DFT results

Cs2Ti2Si2O9 [P-3m1]
functional: r²SCAN
volume of the unit cell: 325.5 Å³
number of formula units Z: 1
volume per atom: 21.70 Å³

ZrVCu6 [Pmm2]
functional: PBE
volume of the conventional unit cell: 108.0 Å³
number of formula units Z: 1

ScNbCo2Sb2 [I-42d]
functional: PBE
cell volume V (Z = 4): 434.2 Å³

Ba4Ga5AlO12Te [I-4]
functional: r²SCAN
unit-cell volume: 942.5 Å³
number of atoms in the cell: 46

Zr2NbC3 [Immm]
functional: PBE
volume of the conventional unit cell (Z = 2): 148.7 Å³

HfMnRh2 [P4/mmm]
functional: r²SCAN
cell volume V: 62.28 Å³
number of atoms in the cell: 4

Mg2SnPCl3 [P4/mmm]
functional: LDA
cell volume (Z = 1): 153.0 Å³

Sc2Ni12P7 [P-6]
functional: r²SCAN
unit cell volume: 246.3 Å³
number of atoms in the cell: 21

PbVO3Cl [Pnma]
functional: PBE
cell volume V: 420.0 Å³
number of atoms in the cell: 24

NiAs-type BaO [P63/mmc]
functional: PET-MAD-S 1.6 (machine-learned potential)
volume of the conventional unit cell (Z = 2): 82.41 Å³

CuInGaTe4 [P222]
functional: MACE-MPA-0 (machine-learned potential)
volume of the conventional unit cell: 224.5 Å³
number of formula units Z: 1

LaFeO3 [Imma]
functional: HSE12
unit-cell volume: 240.1 Å³
number of formula units Z: 4
volume per atom: 12.01 Å³

Pb2O3 [P21/c]
functional: SevenNet-0 (machine-learned potential)
conventional cell volume: 326.5 Å³
number of formula units Z: 4

CuGa2Si2 [P-3m1]
functional: r²SCAN
unit-cell volume (Z = 16): 1418 Å³

InAlNSb [R3m]
functional: PBEsol
unit cell volume (hexagonal axes, 24 atoms): 465.8 Å³

InAlB2N4 [Pm]
functional: SevenNet-0 (machine-learned potential)
unit-cell volume: 73.73 Å³
number of formula units Z: 1

Na2ZnRhO4 [P2/c]
functional: HSE06
unit cell volume: 172.3 Å³
number of atoms in the cell: 16

RhBiS [P213]
functional: r²SCAN
unit cell volume: 236.6 Å³
number of formula units Z: 4

Ce7Ni3 [P63mc]
functional: r²SCAN
cell volume V: 493.2 Å³
number of formula units Z: 2

NaAu [Fm-3m]
functional: LDA
conventional cell volume: 188.0 Å³
number of formula units Z: 4
volume per atom: 23.51 Å³

GeC [P-6m2]
functional: PBEsol
volume of the unit cell (Z = 4): 96.58 Å³

Lu9ZnGa2 [Cmmm]
functional: HISS
cell volume: 630.6 Å³
number of atoms in the cell: 24

Pb2Sn2Se3S [I4/mmm]
functional: PET-OMat-S (machine-learned potential)
cell volume (16 atoms): 452.4 Å³
volume per atom: 28.28 Å³

Rh [Fm-3m]
functional: r2SCAN+rVV10
cell volume: 54.64 Å³
number of atoms in the cell: 4
volume per atom: 13.66 Å³